Simulation summary

According to r²SCAN, CsAgUTeS2 (Cmcm) (remark: the magnetic order is undecided) has a total spin moment per formula unit of 2.00 μB. At the HSE06 level, InMg2SbO6 (R3) shows a total spin moment of 0.00 μB per formula unit.